We ran r2SCAN+rVV10 with HSE06 band edges on a hexagonal AlN (11-20)/orthorhombic Ag2BaSnSe4 (001) junction and found that its valence offset (film less substrate) is -1.89 eV and its conduction offset (film less substrate) is 2.88 eV.
We ran r2SCAN+rVV10 with HSE06 band edges on a tetragonal CaMoO4 (001)/trigonal BaSb2O6 (10-12) junction and found that its valence offset (film less substrate) is -0.339 eV and its conduction offset (film less substrate) is -0.384 eV.
When a rock-salt MgO (100)/trigonal BaSb2O6 (11-20) junction is calculated with r2SCAN+rVV10 with HSE06 band edges, the valence offset (film less substrate) is 0.307 eV and the conduction offset (film less substrate) is 2.14 eV.
When a cubic CdS (100)/tetragonal InGaP2 (001) [zincblende (100)] junction, coincidence cell 4 is calculated with r2SCAN+rVV10 (remark: not checked against measurements), the valence offset (film less substrate) is -0.65 eV and the conduction offset (film less substrate) is -0.52 eV.
When a cubic PbS (100)/orthorhombic Ba2PdF6 (100) junction is calculated with r2SCAN+rVV10 with HSE06 band edges, the valence offset (film less substrate) is 3.03 eV.
When a cubic RbGeI3 (100)/orthorhombic Sb2S3 (100) junction is calculated with r2SCAN+rVV10 with HSE06 band edges, the valence offset (film less substrate) is 1.31 eV and the conduction offset (film less substrate) is -0.12 eV.
When Fm-3m TmN(100) on Pna21 CdP2(100) is calculated with r2SCAN+rVV10 with HSE06 band edges (remark: 4f levels left out), the valence offset (film less substrate) is 0.108 eV and the conduction offset (film less substrate) is -1.07 eV.
When P42/mnm SnO2(100) on Fm-3m TmN(100) is calculated with r2SCAN+rVV10 with HSE06 band edges (remark: 4f levels left out), the valence offset (film less substrate) is -3.22 eV and the conduction offset (film less substrate) is -1.30 eV.